First-principles data

intermetallic LaPdZnAl2 (space group Imm2, no. 44) | DFT-r2SCAN | per-atom electron population of the occupied La(5d) states 2.2 | occupied La 5d band center relative to the Fermi level -2.09 eV | per-atom electron population of the occupied La(4f) states 0.1 | occupied La 4f band center relative to the Fermi level -1.58 eV | per-atom electron population of the occupied Pd(4d) states 9.4 | occupied Pd 4d band center relative to the Fermi level -3.40 eV
Rb3U4O12 (space group R-3m) | r2SCAN+U | Rb-site V_zz 0.62 ×10²¹ V/m² | (V_xx − V_yy)/V_zz at the Rb site 0.21 | Rb quadrupolar coupling constant C_Q (absolute value) 1.99 MHz | maximum rubidium nuclear quadrupole resonance (NQR) frequency 1.00 MHz
YRu2IrB (space group P4/mmm) | DFT-r2SCAN | unscreened plasma frequency 4.67 eV | rms band velocity at the Fermi level 4.75 ×10⁵ m/s | ρλ 11.8 ×10⁻¹⁶ Ω m² | smallest intraband plasma frequency 3.92 eV | maximum plasma frequency 5.01 eV | resistivity scaling figure of merit ρλ for the best axis 10.1 ×10⁻¹⁶ Ω m²
potassium thallium sulfide KTlS (space group P21/m, no. 11) | r2SCAN+rVV10 | ΔE_f -0.9 eV per atom
barium ruthenium thallium oxide Ba2RuTlO6 (space group Fm-3m, no. 225) | DFT-PBEsol (remark: not the ground state) | lowest zone-center optical phonon frequency (negative if imaginary) -141.0 1/cm
intermetallic Y2CoRhGa (space group Imm2, no. 44) | DFT-r2SCAN | Curie temperature T_C 168 K | T_ord (mean field) 227 K | Curie-Weiss temperature θ_CW 227 K | magnon band width 212 meV
yttrium aluminum fluoride YAlF6 (space group Fm-3m, no. 225) | DFT-HSE06 | theoretical bandgap energy 9.6 eV
calcium platinum indium germanide Ca2Pt2InGe3 (space group Cm, no. 8) | DFT-r2SCAN | maximum ρλ over the transport axes 20.5 ×10⁻¹⁶ Ω m²
Cu2O5Se (space group C2/m, no. 12) | DFT-r2SCAN | Se–O nearest-neighbor distance 1.63 Å | Cu–O nearest-neighbor distance 1.91 Å
intermetallic Au2InSnBi (space group C2/m, no. 12) | r2SCAN+rVV10 | ΔE_f -0.1 eV per atom
Ca5Sb2As (space group Pnma, no. 62), 121Sb nuclear gamma resonance (NGR) spectrum | r2SCAN+rVV10 | isomeric shift of Sb referred to InSb 1.57 mm/s | eQV_zz(Sb) -1.52 mm/s | Sb-site V_zz 3.47 ×10²¹ V/m² | (V_xx − V_yy)/V_zz at the Sb site 0.67
Ba3Sn2O7 (space group Cmmm) | r2SCAN+rVV10 | m*_h,a 1.6 mₑ | b-axis hole mass m_h,b 3.4 mₑ | m_h* along c 5.1 mₑ
calcium protactinium chloride CaPaCl6 (space group C2/m, no. 12) | r2SCAN+rVV10 | magnitude of the Pa spin magnetic moment with spin-orbit coupling 0.86 μ_B | net spin magnetic moment including spin–orbit interaction 0.93 μB per formula unit
magnesium tin oxide MgSn2O3 (space group Pnma, no. 62), substitutional aluminum impurity at the magnesium site, growth conditions giving the lowest defect formation energy | r2SCAN with HSE06 band edges (remark: further charges may be stable) | E_form at the VBM (q = +1) 0.06 eV
glassy Ni59Co26Hf15 | DFT-r2SCAN (remark: a learned potential made the glass; some cells are partly ordered) | harmonic c_V at 100 K 0.192 J/(g K) | harmonic c_V at 150 K 0.250 J/(g K) | harmonic c_V at 200 K 0.278 J/(g K) | harmonic c_V at 250 K 0.294 J/(g K) | harmonic c_V at 300 K 0.303 J/(g K) | harmonic c_V at 400 K 0.312 J/(g K)
barium calcium zinc telluride BaCaZnTe3 (space group Cmcm, no. 63) | DFT-HSE06 | theoretical minimum direct band gap 2.26 eV | theoretical band gap in the presence of spin-orbit coupling 1.73 eV | theoretical minimum direct band gap with spin-orbit coupling 2.09 eV
lutetium thallium carbide Lu3TlC (space group Pm-3m, no. 221) | DFT-r2SCAN | volume per atom 21 Å³ per atom
Hf2AuP (space group R-3m) | DFT-r2SCAN | Hf 5d contribution to N(E_F) in states per eV per Hf atom 0.56 | Au 5d contribution to N(E_F) in states per eV per Au atom 0.092 | P 3p contribution to N(E_F) in states per eV per P atom 0.053
hafnium palladium antimonide HfPdSb (space group P-62m, no. 189) | PBEsol+DMFT | largest lasting magnetic moment of any d shell in the paramagnetic regime 0.000 μ_B | largest instantaneous d-electron local moment 0.706 μ_B | quasiparticle mass enhancement 1/Z 1.005
hexagonal CdSe (0001)A on a Ga4GeO8 (20-1) substrate | r2SCAN+rVV10 with HSE06 band edges | valence band lineup (film measured from the substrate) 2.58 eV | conduction band lineup (film measured from the substrate) -0.21 eV
Zn2OF2 (space group Ibam) | r2SCAN shifted to the HSE06 gap | zero-frequency electronic refractive index 1.67 | high-frequency relative permittivity 2.79 | refractive index at 589 nm 1.69 | birefringence Δn at long wavelengths 0.025 | double refraction for 589 nm light 0.027 | reciprocal dispersive power 35
intermetallic Y3Co2Au (space group P4/mmm, no. 123) | DFT-r2SCAN | D(E_F) 0.46 per eV per atom
C12H8Br2N4Ni (space group Pnnm, no. 58) | r2SCAN+rVV10 | Br quadrupolar coupling constant C_Q (absolute value) 146 MHz | maximum bromine nuclear quadrupole resonance (NQR) frequency 73.3 MHz
copper tantalum telluride (Cu3TaTe4) (space group P-43m, no. 215), temperature: 600, bands: hse06, carriers: electrons, doping: 19 | AMSET without the carriers' screening of phonons (r2SCAN's bands fitted to HSE06's, with spin-orbit coupling) | relative contribution of polar optical phonons to electron scattering in the pure crystal at 600 K 75 % | polar optical phonon scattering rate of electrons in the pure crystal at 600 K 24.9 per ps | σ (AMSET, n_e = 10¹⁹ cm⁻³, T = 600 K) 39 S/cm | AMSET-predicted Seebeck coefficient α at 600 K for 10¹⁹ cm⁻³ electron doping -517 uV/K
intermetallic MgPd4Au3 (space group I4/mmm, no. 139) | DFT-r2SCAN | magnetic moment 0.0 μB/atom
Rb4HCl2Br (space group P2/m, no. 10), +0.5% [100] uniaxial strain | DFT-r2SCAN (remark: without LO-TO splitting) | highest Γ-point phonon frequency 446 1/cm
C9H19NO7 (space group P1, no. 1) | r2SCAN+rVV10 | CBM effective mass 14.00 mₑ
TiSi3O8 (space group Cmmm, no. 65) | DFT-r2SCAN | lowest zone-center optical phonon frequency (negative if imaginary) 156.5 1/cm | lattice thermal conductivity (κ_xx + κ_yy + κ_zz)/3 at 300 K 25.74 W m-1 K-1 | orientation-averaged phonon thermal conductivity at 300 K for isotopically pure material 26.00 W m-1 K-1
calcium nickel copper germanide Ca2NiCu3Ge4 (space group P-4m2, no. 115) | DFT-r2SCAN | G-modulus 32.2 GPa | modulus of elasticity in tension 86.4 GPa | Poisson ratio (ν) 0.34 | D_calc 6.05 g/cm^3 | hydrostatic bulk modulus 89.9 GPa | universal elastic anisotropy index 0.19
intermetallic SrPdCuZn (space group R3m, no. 160) | DFT-PBEsol | lowest zone-center optical phonon frequency (negative if imaginary) 70.43 1/cm | phonon contribution to the basal-plane electrical resistivity at 300 K 8.815 μΩ cm | phonon-induced electrical resistivity in the c direction at 300 K 31.78 μΩ cm | electron-phonon coupling strength λ 0.314 | 300 K electron mean free path 11.38 nm
calcium titanium oxide CaTi3O7 (space group Pnma, no. 62) | DFT-r2SCAN | highest polar longitudinal optical phonon frequency 1041 1/cm
K5LiO2S (space group P4/mmm) | r2SCAN+rVV10 | E_hull 39 meV/atom | E_coh 2.99 eV per atom | D_calc 1.90 g/cm^3